| Compound | Symmetry | Method | Result |
|---|---|---|---|
| ScAlN2 | P4/nmm | r2SCAN | unit cell volume (8 atoms) 79.79 Å³ |
| half-Heusler NbFeBi | - | PET-OMAD-S (machine-learned potential) | unit cell volume 216.8 Å³; number of atoms in the cell 12; volume per atom 18.06 Å³ |
| Hf2ZrSnO8 | P1 | MACE-MPA-0 (machine-learned potential) | unit cell volume (Z = 1) 144.3 Å³; volume per atom 12.03 Å³ |
| potassium hexafluorotitanate(IV) | P-3m1 | PBEsol | unit cell volume (9 atoms) 131.1 Å³ |
| CoTiO3 | R-3 | MACE-MPA-0 (machine-learned potential) | unit cell volume (hexagonal axes, Z = 6) 319.6 Å³; volume per atom 10.65 Å³ |
| W3VS2Se4Te2 | P3m1 | rev-vdW-DF2 | unit cell volume (12 atoms) 250.1 Å³ |
| Pd3PtHg2Te6 | C2/m | PBEsol | unit cell volume 575.2 Å³; number of formula units Z 2 |
| Au2WS4 | P-42m | MACE-MPA-0+D3(BJ) (machine-learned potential) | unit cell volume 156.7 Å³; number of formula units Z 1; volume per atom 22.38 Å³ |